Computed values

LiBiI4 (Imma) | GGA-PBE | unit-cell volume: 980.3 Å³ | number of formula units Z: 4